Calculated properties

Task: estimate the r2SCAN and r2SCAN+rVV10 result for Cd₅Te₄Se (P3m1).
Answer: high-frequency dielectric constant ε∞ 7.20, ionic permittivity 3.00, refr. index 2.68, birefringence 0.034, reflectivity below the band gap 0.209 and electronic polarizability 53.6 Å³ per formula unit

Task: estimate the r2SCAN with HSE06's shift result for amorphous Zn41In29Si23Sn7 oxide (remark: a learned potential made the glass).
Answer: index of refraction (n) for 633 nm light 1.902

Q: What does r2SCAN+rVV10 give for InAl₄Te₇ (Pmn2₁)?
A: The number of 5p electrons per tellurium atom in filled states is 4.4 and the Te 5p-band center vs. VBM (occupied states) is -2.40 eV.

Task: estimate the r2SCAN meta-GGA result for TiFeAs (P6̄2m).
Answer: Fermi-level density of states 0.48 per eV per atom

Task: estimate the r2SCAN meta-GGA result for Ti₂ZnIn (I4/mmm).
Answer: Ti 3d projected DOS at the Fermi level (states/eV per Ti atom) 0.41, Zn 3d projected DOS at the Fermi level (states/eV per Zn atom) 0.009, In 5s projected DOS at the Fermi level (states/eV per In atom) 0.003 and In 5p projected DOS at the Fermi level (states/eV per In atom) 0.15

Task: estimate the r2SCAN+rVV10 result for a-(PbO)₀.₃₈₇(La₂O₃)₀.₀₇₅(TeO₂)₀.₅₃₈ (remark: a learned potential made the glass; this method failed its lab check; its conductivities tend to be low).
Answer: Allen-Feldman thermal conductivity at 600 K 0.430 W m-1 K-1

Task: estimate the r2SCAN+rVV10 result for Ag2PdGeSe4 (I-4) (remark: elastically unstable).
Answer: mass density 6.05 g/cm³

Q: What does r2SCAN meta-GGA give for TiNi6Si (Fm-3m)?
A: The magnetization M is 0.0 Bohr magnetons per atom.

Q: What does r2SCAN meta-GGA give for NaLi4ReO6 (C2/m)?
A: The calculated min. direct gap is 2.72 eV and the calculated band gap in the presence of spin-orbit coupling is 2.63 eV.

Q: What does r2SCAN+rVV10 give for a-C₇₆H₁₃Si₁₁ (2.675 g/cm3) (remark: a learned potential made the glass; this method failed its lab check; its conductivities tend to be low)?
A: The Allen-Feldman thermal conductivity at 300 K is 1.43 W m-1 K-1 and the thermal diffusivity (300 K) is 0.710 mm²/s.

Q: What does r2SCAN+rVV10 with HSE06 band edges give for the ZnWO₄(010)/ScAlN₂(010) [wurtzite (10-10)] interface, coincidence cell 2?
A: The valence-band edge of ZnWO₄ above that of ScAlN₂ is -2.83 eV and the conduction-band edge of ZnWO₄ above that of ScAlN₂ is -2.69 eV.

Q: What does r2SCAN meta-GGA give for Ca₅Au₄Zn (P4/mmm)?
A: The zinc electric field gradient (Vzz) is 1.03 ×10²¹ V/m², the ηQ(Zn) is 0.00, the unsigned quadrupole coupling constant (QCC) of Zn is 3.05 MHz and the highest nuclear quadrupole resonance frequency of zinc is 0.914 MHz.

Task: estimate the r2SCAN meta-GGA result for lithium dysprosium tetraphosphate (LiDyP₄O₁₂) (C2/c).
Answer: u_rms(Li) along a at 298 K 0.120 angstrom, root mean square displacement (RMSD) of Li along the crystallographic b axis at 298 K 0.102 angstrom, u_rms of Li along c at 298 K 0.116 angstrom, u_rms(Dy) along a at 298 K 0.074 angstrom, root mean square displacement (RMSD) of Dy along the crystallographic b axis at 298 K 0.073 angstrom and u_rms of Dy along c at 298 K 0.073 angstrom

Task: estimate the r2SCAN with HSE06 band edges result for Zr on Sc's site in cubic Sc2O3 (Ia-3) (site 8a at 0 0 0).
Answer: (+1/0) charge transition level above the VBM 4.91 eV and (+1/0) charge transition level below the CBM 0.78 eV

Task: estimate the r2SCAN meta-GGA result for Ca₄GaSb (P4/mmm).
Answer: V/N 34 Å3/atom

Task: estimate the r2SCAN shifted to the HSE06 gap result for LiZrO(PO4) (C2/c).
Answer: n(0) 1.72, high-frequency dielectric constant ε∞ 2.98, optical constant n at 589 nm 1.75, Δn(λ → ∞) 0.135, double refraction for 589 nm light 0.147 and Abbe value 48